DFT results

crystal	symmetry	theory	remark	total spin moment per formula unit [μB]
Cd2 Ga1 Ge2 In1 N6	P21, monoclinic	DFT-r2SCAN	-	0.00
C2 Ta1 V1	R-3m, rhombohedral	DFT-r2SCAN	-	0.00
KTh2Sb4Te2	I4/mmm	r2SCAN+rVV10	-	0.00
WMn2Al	Fm-3m	WC	-	0.91
Br8 Li5 Mo1	Cmmm, orthorhombic	r2SCAN+U	-	0.00
Dy2 Ge6 O2 Se7	P-3m1, trigonal	r2SCAN+rVV10	4f moments left out	0.00
F6 Mg1 Zr1	P312, trigonal	r2SCAN0	-	0.00
Ga3 Mn2 Si2	I4/mmm, tetragonal	DFT-r2SCAN	-	0.00
Nb1 S5 W1	Pmn21, orthorhombic	r2SCAN+rVV10	-	0.00
Mn7 O44 Re8 Sr10	P-3, trigonal	r2SCAN+U	the magnetic order is undecided	13.00
N3 Nb1 Th2	Immm, orthorhombic	r2SCAN+rVV10	-	0.00
RhAs2	P21/c	vdW-DF-cx	-	0.00